Calculated properties

[PBE0] Li2Mo2O5(SeO3)2 (Pmn21): cell volume V = 2699 Å³, number of atoms in the cell = 204
[PBEsol] ordered Ge0.5Si2.5C (Amm2): cell volume V = 239.5 Å³, number of atoms in the cell = 16, volume per atom = 14.97 Å³
[PBEsol] Pt4Ag6F (P2/m): cell volume V = 174.6 Å³, number of formula units Z = 1
[LAK] InGaN2 (P-4m2): cell volume V (4 atoms) = 55.56 Å³
[SOGGA11] RbCuC2 (P4/mmm) (remark: doubtful: it relaxed to a cell whose proportions differ from the given one's by over 8%): cell volume V = 124.7 Å³, number of atoms in the cell = 4
[PET-OMat-S (machine-learned potential)] Hf5Ta3V4 (I4mm): cell volume V = 441.4 Å³, number of formula units Z = 2, volume per atom = 18.39 Å³
[WC] LaScNi2Al2 (P-3m1): cell volume V = 110.0 Å³, number of formula units Z = 1
[r2SCAN] HoCoSi (Pnma): cell volume V (Z = 4) = 196.1 Å³
[r2SCANh] ordered Ag2Ga0.875Al0.125BS4 (I-4): cell volume V (128 atoms) = 2395 Å³
[optB86b-vdW] Hf3HSe2 (Imm2): cell volume V (Z = 2) = 208.3 Å³, volume per atom = 17.36 Å³
[r2SCAN] Pd5Sn (C2/m): cell volume V (Z = 2) = 187.2 Å³
[EAM (force field)] Ta5Pd (C2/m): cell volume V (Z = 2) = 214.9 Å³
[HSE06] GaTaO4 (Cmmm): cell volume V = 130.6 Å³, number of atoms in the cell = 12
[PBE] PbB2SiO6 (R-3): cell volume V (hexagonal axes) = 321.5 Å³, number of formula units Z = 3
[PBEsol] CrAl5 (P6_322): cell volume V = 173.2 Å³, number of formula units Z = 2
[PET-MAD-S 1.6 (machine-learned potential)] HfTiAu2 (P4mm): cell volume V (4 atoms) = 72.53 Å³
[PBE] Ti3Ga (Pm-3n): cell volume V = 130.7 Å³, number of atoms in the cell = 8
[mBEEF] PbSbNO2 (Ima2): cell volume V = 269.8 Å³, number of formula units Z = 4, volume per atom = 13.49 Å³
[r2SCAN] CuAu-ordered In0.5Ga0.5Sb (P-4m2): cell volume V = 127.9 Å³, number of atoms in the cell = 4
[r2SCAN] Ag2Al (C2/c): cell volume V = 197.5 Å³, number of formula units Z = 4
[r2SCAN] Gd9Ti6NbO28 (P1): cell volume V (44 atoms) = 550.0 Å³
[vdW-DF3-opt2] Sn2TiS2Se4 (P3m1): cell volume V (9 atoms) = 213.7 Å³
[HISS] Li2AlPt3Pd6 (C2/m): cell volume V = 344.7 Å³, number of formula units Z = 2
[r2SCAN+rVV10] Cs2(O2)Br (C2/m): cell volume V (10 atoms) = 325.8 Å³